Crystal	Symmetry	Theory	Remark	Result
MgZn2In2O6	Cm	MACE-MPA-0+D3(BJ) (machine-learned potential)	-	conventional cell volume 285.0 Å³; number of formula units Z 2
defect chalcopyrite cadmium indium telluride	-	GGA-PBE	-	conventional cell volume (14 atoms) 515.9 Å³
CdGaAlSe4	I-4	r2SCAN+rVV10	-	conventional cell volume (Z = 2) 356.9 Å³
Mg4TiSiO8	F-43m	LDA	-	conventional cell volume 546.5 Å³; number of atoms in the cell 56
CaMgPt2Al	I-4m2	mBEEF	-	conventional cell volume 193.6 Å³; number of atoms in the cell 10; volume per atom 19.36 Å³
TaGe	Fm-3m	r²SCAN	-	conventional cell volume 142.9 Å³; number of atoms in the cell 8
GaAl2N3	Pnnm	r²SCAN	-	conventional cell volume (Z = 4) 260.6 Å³
CsMnAs	P4/nmm	r2SCAN+D3(BJ)	not the ground state; doubtful: it relaxed to a cell whose proportions differ from the given one's by over 8%	conventional cell volume (6 atoms) 237.8 Å³; volume per atom 39.63 Å³
trigonal magnesium bismuthide	-	vdW-DF2	-	conventional cell volume (5 atoms) 154.4 Å³
Y10Sb3Te3	P-62m	r2SCAN+rVV10	-	conventional cell volume 434.1 Å³; number of formula units Z 1; volume per atom 27.13 Å³
CrBO4	I-4	PET-OMat-S (machine-learned potential)	-	conventional cell volume (Z = 2) 158.4 Å³
LaRe4Ge2	Cmmm	r²SCAN	-	conventional cell volume 254.9 Å³; number of formula units Z 2
barium sulfite	P2_1/m	GGA-PBE	-	conventional cell volume 169.8 Å³; number of formula units Z 2; volume per atom 16.98 Å³
MgCd4S3Se2	R3m	SCAN+rVV10	-	conventional cell volume (hexagonal axes) 773.0 Å³; number of formula units Z 3; volume per atom 25.77 Å³
Ga3PAsSb	P3m1	PET-OMat-S (machine-learned potential)	-	conventional cell volume 149.0 Å³; number of atoms in the cell 6; volume per atom 24.83 Å³
Al5Y	P4/mmm	r2SCAN+SOC	-	conventional cell volume 113.3 Å³; number of atoms in the cell 6